First-principles data

Task: estimate the r2SCAN meta-GGA result for a neutral Si vacancy in Zr3SiC2 (P63/mmc).
Answer: change of the net moment by a vacancy 0.00 μB

Q: What does r2SCAN meta-GGA give for Ga4AgNi3La2 (P-4m2)?
A: The formation energy is -0.51 eV per atom.